Computed values

| crystal | space group | theory | calculated E_g (one spin channel) [eV] |
|---|---|---|---|
| orthorhombic BaGdO3 | Imma | HSE06 | 6.65 |
| monoclinic Ag3PbBr2F6 | C2/m | HSE06 | 1.92 |
| monoclinic Tl5Cd2Cl12 | C2/m | HSE06 | 2.23 |
| orthorhombic Na3MnAs2 | Ibam | HSE06 | 2.01 |
| tetragonal Li4PaS5 | I4/m | HSE06 | 3.32 |
| cubic Ba4InNb3O12 | Im-3m | HSE06 | 4.25 |
| KMnUS3 | Cmcm | HSE06 | 3.54 |
| MnN2Se2 | C2/m | HSE06 | 1.68 |
| cubic europium(II,III) sulfide | I-43d | HSE06 | 3.64 |
| monoclinic CsCr5Te8 | C2/m | HSE06 | 1.44 |
| orthorhombic Sr5MnFe4O10 | Cmmm | HSE06 | 0.76 |
| cubic EuNiAmSbO6 | F-43m | HSE06 | 4.00 |
| trigonal Ac3ZnFe2O9 | P-3m1 | HSE06 | 3.47 |
| trigonal Ac3MnRe2N8 | P-3m1 | HSE06 | 2.64 |
| rhombohedral Ba3Co10O17 | R-3m | HSE06 | 2.65 |
| NaCu3Ru4O12 | Im-3 | HSE06 | 2.83 |